r²SCAN+rVV10 with HSE06 band edges gives an orthorhombic NdGaO<sub>3</sub>(100)/monoclinic HfSe<sub>3</sub>(001) stack (remark: 4f levels left out) a VBM of NdGaO<sub>3</sub> relative to HfSe<sub>3</sub> of -1.62 eV and a CBM of NdGaO<sub>3</sub> relative to HfSe<sub>3</sub> of 3.23 eV.
SCAN+rVV10 predicts that the (001) surface of α-cristobalite SiO2 [P41212] (7.0 Å film) has a surface ionisation energy of 8.39 eV. When SiO2 (amorphous) is measured, the surface ionisation energy is 9.4 eV.
hybrid DFT (HSE06) gives rhombohedral DyAgCu<sub>3</sub>Au [R3m] a DOS spin polarization near E<sub>F</sub> of -6.03 % and a largest atomic spin magnetic moment of 5.075 μB.
r²SCAN+rVV10 predicts that monoclinic Y<sub>6</sub>Te<sub>3</sub>SeS<sub>2</sub> [C2/m] has a shortest Y–S distance of 2.73 Å, a shortest Y–Se distance of 2.84 Å and a shortest Y–Te distance of 3.06 Å.
hybrid DFT (HSE06) predicts that Ag3Ga3SiSe8 [P-4] has a clamped-ion dielectric permittivity ε(∞) of 6.57, a refractive index of 2.56, a double refraction of 0.037, a below-bandgap Fresnel reflectance of 0.192 and an electronic polarizability of 57.5 Å³ per formula unit.
DFT (r2SCAN) gives Mn5Al8 [I-43m] a partial DOS of Mn 3d states at E<sub>F</sub> per eV and Mn atom of 0.56 and a partial DOS of Al 3p states at E<sub>F</sub> per eV and Al atom of 0.14.
DFT (r2SCAN) gives weberite-type Nd<sub>3</sub>NbO<sub>7</sub> [Pnma] a shortest Nb–O distance of 1.92 Å and a shortest Nd–O distance of 2.33 Å.
r²SCAN+rVV10 gives RbOH·3H2O [P21/c] an average Rb Bader charge of 0.90 e, an average O Bader charge of -1.31 e and an average H Bader charge of 0.62 e.
DFT (r2SCAN) predicts that tetragonal HfV<sub>2</sub>Ni<sub>9</sub> [P4/mmm] has a magnitude of e²qQ/h at the V site of 0.340 MHz and a highest ν<sub>NQR</sub>(V) of 0.073 MHz.
DFT (r2SCAN) predicts that tetragonal SrCuAl<sub>2</sub>Si [I4mm] has a shortest Cu–Si distance of 2.45 Å, a shortest Cu–Al distance of 2.50 Å and a shortest Sr–Si distance of 3.15 Å.
DFT (r2SCAN) gives tetragonal Sr<sub>3</sub>Hg<sub>2</sub> [P4/mbm] a net spin moment of 0.00 μ_B/atom.
DFT (r2SCAN) predicts that Ag6TeO6 [R-3] has an electron Fröhlich coupling constant of 1.77, a polaron binding energy for electrons of 48 meV, a conduction-band polaron mass of 0.79 m0, a Fröhlich coupling constant α for holes of 3.24, a binding energy E<sub>pol</sub> of a hole polaron of 90 meV and a polaron effective mass m<sub>p</sub>* (holes) of 4.3 m0.
r²SCAN+rVV10 gives monoclinic MoBi<sub>2</sub>S [C2/m] a Re(ε) at 633 nm of 7.9 and an imaginary part of the dielectric constant at a wavelength of 633 nm of 26.
r²SCAN+rVV10 predicts that monoclinic K<sub>2</sub>Ce<sub>2</sub>InS<sub>6</sub> [C2/m] has a net spin moment of 0.09 μ_B/atom.
r²SCAN with HSE06 band edges predicts that a Cl atom occupying an O lattice site in α-PbO2-type stannic oxide (at the defect's most favorable μ limit) (remark: further charges may be stable) has a formation energy in the 0 charge state with the Fermi level at the valence band maximum of 2.53 eV.
hybrid DFT (HSE06) predicts that rhombohedral CsKLuInCl<sub>6</sub> [R3] has a calculated direct band gap of 4.409 eV.